crystal, space group, case, measured, method, formation energy per atom [eV atom⁻¹]
RbLi2F3, I4/mmm, -, -, r2SCAN meta-GGA, -3.06
monoclinic Cd2Al3GaTe8 (cadmium aluminum gallium telluride), C2, -, -, DFT (PBEsol), -0.38
KCdAs, P4/nmm, -, -, DFT (PBEsol), -0.41
orthorhombic BaSiTeSe2, Pnma, -, -, r2SCAN meta-GGA, -1.15
GaAl, C2/m, -, -, r2SCAN meta-GGA, 0.09
rhombohedral WCl6 (tungsten chloride), R-3, -, "formation enthalpy -593.7 kJ/mol, or -0.879 eV/atom (298.15 K)", DFT-LDA, -1.09
tetragonal Li2HgHfF8 (lithium mercury hafnium fluoride), I-4, -, -, r2SCAN meta-GGA, -3.19
monoclinic Cu4Ge2TeSSe4, Cm, 2 + 2 superlattice, -, PET-OMat-S (machine-learned potential), -0.21
monoclinic Sn4Se5S, C2/m, -, -, r2SCAN+rVV10, -0.40
BaSe3, Cmcm, -, -, optB86b-vdW, -1.03
hexagonal BaPtSn intermetallic, P-6m2, -, -, HSE06 hybrid DFT, -0.82
orthorhombic Na2NpTeO7, Ama2, -, -, r2SCAN meta-GGA, -2.15
triclinic C13H11FO4, P-1, -, -, r2SCAN+rVV10, -0.35
BaLiIn3, I-4m2, -, -, r2SCAN meta-GGA, -0.51
orthorhombic La(OH)2Cl, Pnma, -, -, r2SCAN meta-GGA, -2.32
K3NaNi2Cl9, P-3m1, -, -, r2SCAN+U, -1.53